When Lu₅As₂O₁₀Cl (C2/m, No. 12) is calculated with r2SCAN, the E_hull is 7 meV per atom, the cohesion energy is 6.26 eV per atom and the volumetric mass density is 8.20 g/cm³. We ran r2SCAN on MgAs₂O₆ (P6₃/mcm, No. 193) and found that its E_hull is 47 meV per atom, its cohesion energy is 4.44 eV per atom and its volumetric mass density is 4.84 g/cm³. When Cs₂VBr₅ (I4mm, No. 107) is calculated with r2SCAN+U+rVV10, the E_hull is 66 meV per atom and the volumetric mass density is 3.91 g/cm³. When TiMoF₆ (C2/m, No. 12) is calculated with r2SCAN+U, the E_hull is 15 meV per atom and the volumetric mass density is 3.40 g/cm³. We ran r2SCAN on Li₂MnSiS₄ (I4̄, No. 82) and found that its E_hull is 6 meV per atom, its cohesion energy is 4.06 eV per atom and its volumetric mass density is 2.33 g/cm³. We ran r2SCAN+U on CsFeAsF₆ (C2, No. 5) and found that its E_hull is 118 meV per atom and its volumetric mass density is 3.67 g/cm³. When LiNbO₃ (lithium niobate) (Pnma, No. 62) is calculated with r2SCAN, the E_hull is 38 meV per atom, the cohesion energy is 6.07 eV per atom and the volumetric mass density is 4.66 g/cm³. Experimentally, LiNbO3 (trigonal 3m, R3c) has a density of 4.64 g/cm³ (single crystal). When C₁₀H₆N₂O₄Se₂ (P2₁/c, No. 14) is calculated with r2SCAN+rVV10, the E_hull is 301 meV per atom, the cohesion energy is 5.12 eV per atom and the volumetric mass density is 2.25 g/cm³. When Sr₄OCl₆ (strontium oxychloride) (P6₃mc, No. 186) is calculated with r2SCAN+rVV10, the E_hull is 0.0 meV per atom, the cohesion energy is 4.68 eV per atom and the volumetric mass density is 3.48 g/cm³. When it is measured, the density is 3.47 g/cm³ (hexagonal, X-ray density). We ran r2SCAN on Ruddlesden–Popper K₂SrTa₂O₇ and found that its E_hull is 0.0 meV per atom, its cohesion energy is 6.28 eV per atom, its volumetric mass density is 6.16 g/cm³ and its formation energy per atom including spin-orbit coupling is -3.004 eV per atom. When BaNbVO₆ (P3, No. 143) is calculated with r2SCAN, the E_hull is 58 meV per atom, the cohesion energy is 6.29 eV per atom and the volumetric mass density is 4.69 g/cm³. When Co₃Al₂Si₃O₁₂ garnet is calculated with r2SCAN+U, the E_hull is 13 meV per atom and the volumetric mass density is 4.48 g/cm³. We ran r2SCAN on Bi₂(SO₄)₃ (bismuth sulfate) (C2/c, No. 15) and found that its E_hull is 24 meV per atom, its cohesion energy is 4.24 eV per atom, its volumetric mass density is 4.56 g/cm³ and its formation energy per atom including spin-orbit coupling is -1.375 eV per atom. In experiments on Bi2(SO4)3 (phase not stated), the density is 5.08 g/cm³ and the formation enthalpy is -607.1 kcal/mol (298 K). When CaB₃O₅(OH) (Pna2₁, No. 33) is calculated with r2SCAN, the E_hull is 0.0 meV per atom, the cohesion energy is 6.26 eV per atom and the volumetric mass density is 2.74 g/cm³. Measurements on CaB3O5(OH) (fabianite, P21/c) find a density of 2.77 g/cm³. We ran r2SCAN on KSc₃Cr₂O₈(OH)₆ (R3̄m, No. 166) and found that its E_hull is 0.0 meV per atom, its cohesion energy is 5.04 eV per atom and its volumetric mass density is 2.78 g/cm³. When SeI₂Br₆ (C2/c, No. 15) is calculated with r2SCAN+rVV10, the E_hull is 68 meV per atom, the cohesion energy is 1.66 eV per atom, the volumetric mass density is 4.19 g/cm³ and the formation energy per atom including spin-orbit coupling is -0.052 eV per atom. When Ca₃CdBr₈ (R3̄m, No. 166) is calculated with r2SCAN+rVV10, the E_hull is 8 meV per atom, the cohesion energy is 3.63 eV per atom and the volumetric mass density is 3.87 g/cm³. We ran r2SCAN+rVV10 on BaS₂ (barium disulfide) (C2/c, No. 15) and found that its E_hull is 6 meV per atom, its cohesion energy is 4.48 eV per atom and its volumetric mass density is 3.82 g/cm³. Experiment gives it a density of 3.84 g/cm³ (YbS2 type, single crystal, X-ray density, X-ray diffraction). We ran r2SCAN on KSn2(PO4)3 (R-3c) and found that its E_hull is 8 meV per atom, its cohesion energy is 5.15 eV per atom, its volumetric mass density is 3.73 g/cm³ and its formation energy per atom including spin-orbit coupling is -2.282 eV per atom. When KSn2(PO4)3 (NASICON type, R-3) is measured, the density is 3.9443 g/cm³ (single crystal, 298 K, X-ray density, single-crystal X-ray diffraction). We ran r2SCAN+rVV10 on C₆H₉CdCl₂N₃S (P1̄, No. 2) and found that its E_hull is 221 meV per atom, its cohesion energy is 4.29 eV per atom and its volumetric mass density is 2.17 g/cm³. When Na₄Pt₃O₈ (R3̄m, No. 166) is calculated with r2SCAN, the E_hull is 42 meV per atom, the cohesion energy is 4.09 eV per atom, the volumetric mass density is 7.07 g/cm³ and the formation energy per atom including spin-orbit coupling is -1.170 eV per atom. We ran r2SCAN on KNa₂GaO₃ (Pnma, No. 62) and found that its E_hull is 0.0 meV per atom, its cohesion energy is 3.87 eV per atom and its volumetric mass density is 3.34 g/cm³. We ran r2SCAN on Ba₂MgO₃ (C2/c, No. 15) and found that its E_hull is 31 meV per atom, its cohesion energy is 5.18 eV per atom and its volumetric mass density is 5.43 g/cm³. We ran r2SCAN on Rb₂Rh(CO₃)₂ (C2/m, No. 12) and found that its E_hull is 68 meV per atom, its cohesion energy is 5.07 eV per atom and its volumetric mass density is 3.79 g/cm³.